{"compound": "L11 NiCu", "method": "PBEsol", "unit cell volume (hexagonal axes) [Å³]": 64.56, "number of atoms in the cell": 6}
{"compound": "Mg2BeAs2", "space_group": "P-4m2", "method": "r2SCAN", "unit cell volume (Z = 1) [Å³]": 99.90}
{"compound": "silver telluride", "space_group": "P2_12_12_1", "method": "r2SCAN", "unit cell volume (12 atoms) [Å³]": 279.7}
{"compound": "orthorhombic silicon disulfide", "method": "PET-OMAD-S+D3(BJ) (machine-learned potential)", "cell volume [Å³]": 266.1, "number of formula units Z": 4, "volume per atom [Å³]": 22.18}
{"compound": "Ga4Al3NAs6", "space_group": "R3m", "method": "PBEsol", "conventional cell volume (hexagonal axes) [Å³]": 880.0, "number of atoms in the cell": 42}
{"compound": "Cu3Au-type ZrIr3", "method": "r2SCAN", "conventional cell volume [Å³]": 61.86, "number of formula units Z": 1}
{"compound": "Ir3Co2", "space_group": "I4/mmm", "method": "HSE06", "remark": "doubtful", "conventional cell volume (Z = 2) [Å³]": 135.7}
{"compound": "RbAu3Ga2", "space_group": "Pnma", "method": "r2SCAN", "volume of the unit cell [Å³]": 533.0, "number of formula units Z": 4}
{"compound": "Hf4CdSnC2", "space_group": "P-6m2", "method": "LDA", "remark": "doubtful", "unit-cell volume (Z = 1) [Å³]": 133.2, "volume per atom [Å³]": 16.66}
{"compound": "InB2N2P", "space_group": "P3m1", "method": "r²SCAN+D3(BJ)", "volume of the conventional unit cell [Å³]": 60.80, "number of atoms in the cell": 6}
{"compound": "Y5Pb2O12", "space_group": "C2/m", "method": "r2SCAN", "cell volume [Å³]": 540.9, "number of formula units Z": 2, "volume per atom [Å³]": 14.23}
{"compound": "Fr2PdF6", "space_group": "Fm-3m", "method": "r2SCAN", "cell volume (Z = 4) [Å³]": 773.1}
{"compound": "Pt3SnS", "space_group": "Pm-3m", "method": "r2SCAN", "unit cell volume [Å³]": 95.90, "number of formula units Z": 1, "volume per atom [Å³]": 19.18}
{"compound": "Nb3Ge2", "space_group": "P4/mbm", "method": "r²SCAN+rVV10", "unit cell volume (10 atoms) [Å³]": 166.1, "volume per atom [Å³]": 16.61}
{"compound": "Ga3PSb2", "space_group": "Imm2", "method": "LDA", "cell volume (Z = 2) [Å³]": 298.1, "volume per atom [Å³]": 24.84}
{"compound": "Au4Ag2CdSn2", "space_group": "Cm", "method": "r2SCAN", "unit cell volume (Z = 2) [Å³]": 357.9}